DFT results

## F-43m ZnS(110) on Pnma GeSe(001)
r2SCAN+rVV10 with HSE06 band edges results
valence-band offset (film minus the substrate): -1.22 eV
conduction-band offset (film minus the substrate): 0.852 eV

## Zn2CdNaF7 (Imma, No. 74)
r2SCAN results
ΔE_hull: 13 meV/atom
E_coh: 3.66 eV/atom
D_calc: 4.86 g cm⁻³

## InV2Nb (P4/mmm, No. 123)
r2SCAN results
density of electronic states at ε_F: 0.44 per eV per atom

## Hg2PdK2Cl8 (C2/m, No. 12), (100) biaxial strain, ε = -1.5%
LDA results
remark: doubtful: it relaxed to a cell whose proportions differ from the given one's by over 8%
m_h* (harmonic average over directions): 1.603 mₑ
strain energy per atom: 1.954 meV/atom
mean in-plane stress (negative in compression): -0.978 GPa

## PaCs2I4Br2 (C2/m, No. 12)
r2SCAN+rVV10 results
ΔE_hull: 9 meV/atom
E_coh: 3.56 eV/atom
D_calc: 4.97 g cm⁻³
formation energy per atom including spin-orbit coupling: -1.644 eV/atom

## Pd2Ti4Si3Ge (Amm2, No. 38)
r2SCAN results
electronic density of states near the Fermi level (within about 0.2 eV): 0.495 states/eV per atom

## Cu2Y5Te (I4/mcm, No. 140)
r2SCAN results
modulus of rigidity (G): 27.6 GPa
elastic modulus: 71.9 GPa
Poisson ratio (ν): 0.30
D_calc: 5.71 g cm⁻³
bulk modulus of elasticity: 60.4 GPa
elastic anisotropy (universal index): 0.47

## berndtite (SnS2) (P-3m1, No. 164)
PBE0 results
compression modulus: 18 GPa
measured: bulk modulus 27.9 GPa

## Ni2PtCuCo2Si6 (Pm, No. 6)
PBEsol results
E_f: -0.38 eV/atom

## cubic WMgSr2O6, (111)-oriented surface, half a plane of Mg termination above SrO3, from the bulk band edges
HSE06 results
E_vac − E_VBM: 4.98 eV

## AlPSe (C2/m, No. 12)
r2SCAN+rVV10 results
average Al Bader charge: 2.19 e
average P Bader charge: -0.69 e
average Se Bader charge: -1.50 e

## SnInAgSe4 (I-4, No. 82), T/K = 300
r2SCAN+rVV10 results
frequency ω at which the normalized cumulative κ_L reaches 50%: 25 1/cm
frequency ω at which the normalized cumulative κ_L reaches 90%: 48 1/cm

## BaLaPd2P2 (P-3m1)
PBEsol results
compression modulus: 91 GPa

## RhPt2Al4 (R-3m)
r2SCAN results
interband imaginary permittivity ε″ at 0.5 eV: 11
interband imaginary permittivity ε″ at 0.75 eV: 19
interband imaginary permittivity ε″ at 1 eV: 29
interband imaginary permittivity ε″ at 1.25 eV: 23
interband imaginary permittivity ε″ at 1.5 eV: 20
interband imaginary permittivity ε″ at 2 eV: 24

## TiGa3 on In2AsP(001)
r2SCAN with HSE06 band edges results
remark: this method failed its lab check
Schottky barrier Φ_n: 0.13 eV
Schottky barrier Φ_p: 0.62 eV

## SrGeTeO6 (P312)
r2SCAN results
compression modulus: 112 GPa